First-principles data

Q: What does r²SCAN+U+rVV10 give for TlCrSn2Cl8 (space group P-1) (remark: Some of its fitted couplings may be false, so none of these values can be relied on)?
A: The θ_CW is 1.6 K.

Task: estimate the r²SCAN+U result for AgCoScF6 (space group P-31c).
Answer: θ_CW -0.46 K

Q: What does DFT-r2SCAN give for Sr3Cu2O6 (space group I4/mmm)?
A: The θ_CW is -260 K.

Task: estimate the DFT-r2SCAN result for KMnVS3 (space group Cmcm) (remark: With all its spins parallel, the crystal lies 169 meV per spin above this order in r2SCAN, which is far more than in the model. So its spins don't follow the model, and none of these values can be relied on).
Answer: θ_CW -597 K

Q: What does r²SCAN+U give for Bi6CoO8(SO4)2 (space group C2)?
A: The θ_CW is -1.2 K.

Task: estimate the r²SCAN+U result for Ba2CoF6 (space group Cmce).
Answer: θ_CW -0.25 K

Q: What does DFT-r2SCAN give for Pd3ScO6 (space group Cmmm)?
A: The θ_CW is 77 K.

Q: What does DFT-r2SCAN give for PbRu(PO4)2 (space group C2/m)?
A: The θ_CW is -68 K.

Task: estimate the DFT-r2SCAN result for Sc2InSn (space group P4/mmm).
Answer: θ_CW 465 K

Q: What does r²SCAN+U give for K2RaMnV2O8 (space group P-3m1)?
A: The θ_CW is 8.7 K.

Q: What does r²SCAN+U give for AgMnRhCl6 (space group P-31c)?
A: The θ_CW is -2.7 K.

Task: estimate the DFT-r2SCAN result for InAlIrO6 (space group P-31c).
Answer: θ_CW -469 K

Q: What does DFT-r2SCAN give for La6Sn2Si (space group Amm2)?
A: The θ_CW is 37 K.

Task: estimate the DFT-r2SCAN result for PbGd2F8 (space group C2/m).
Answer: θ_CW -1.3 K

Task: estimate the DFT-r2SCAN result for KGdO2 (space group R-3m).
Answer: θ_CW -25 K

Q: What does DFT-r2SCAN give for Mg2Al3VS8 (space group R-3m)?
A: The θ_CW is -16 K.

Task: estimate the DFT-r2SCAN result for Gd(SeO3)Br (space group Pnma).
Answer: θ_CW -0.48 K

Q: What does r²SCAN+U give for SrV6O11 (space group Cc)?
A: The θ_CW is 70 K.

Task: estimate the DFT-r2SCAN result for Tl2Fe3S4 (space group Ibam) (remark: With all its spins parallel, the crystal lies 136 meV per spin above this order in r2SCAN, which is far more than in the model. So its spins don't follow the model, and none of these values can be relied on).
Answer: θ_CW -176 K

Task: estimate the r²SCAN+U result for BaSrCoF6 (space group P-31c).
Answer: θ_CW -0.16 K

Q: What does DFT-r2SCAN give for Y6CTe2 (space group P21/c)?
A: The θ_CW is 64 K.

Task: estimate the DFT-r2SCAN result for CoNbTe2 (space group P2_1/c).
Answer: θ_CW 223 K

Q: What does DFT-r2SCAN give for CaTiSb (space group P4/nmm)?
A: The θ_CW is -383 K.

Q: What does r²SCAN+U+rVV10 give for FrNiCl3 (space group P6_3/mmc)?
A: The θ_CW is -14 K.